Crystal; Symmetry; Method; Reflectance at 450 nm [%]; Reflectance at 550 nm [%]; Reflectance at 633 nm [%]; Reflectance at 650 nm [%]
Ca₂RhP; R3m, rhombohedral; r2SCAN+rVV10; 44; 42; 59; 61
ZrTi₂Ta; P4/mmm, tetragonal; r²SCAN; 46; 46; 51; 53